TiMoN2 (space group P-6m2) | PET-OMat-S (machine-learned potential) | cell volume V (Z = 1): 39.12 Å³
CsCrVI6 (space group P312) | r2SCAN+U+rVV10 | cell volume (Z = 1): 387.6 Å³
NaLiMg2B2N4 (space group C222) | DFT-PBEsol | conventional cell volume: 271.9 Å³ | number of atoms in the cell: 20 | volume per atom: 13.60 Å³
Mg3HgO4 (space group P3m1) | DFT-r2SCAN | unit-cell volume: 104.6 Å³ | number of formula units Z: 1
MgPt(OH)6 (space group R3) | r2SCAN+D3 | cell volume (hexagonal axes): 325.5 Å³ | number of formula units Z: 3
Cd3SnS4 (space group P4/mmm) | DFT-HSE06 | unit cell volume: 170.4 Å³ | number of formula units Z: 1
Hf3Co8Ni12B6 (space group Fm-3m) | DFT-r2SCAN | volume of the conventional unit cell (116 atoms): 1180 Å³ | volume per atom: 10.17 Å³
Sc2YAl2N5 (space group R-3m) | PET-MAD-S 1.6+D3(BJ) (machine-learned potential) | cell volume (hexagonal axes): 317.1 Å³ | number of atoms in the cell: 30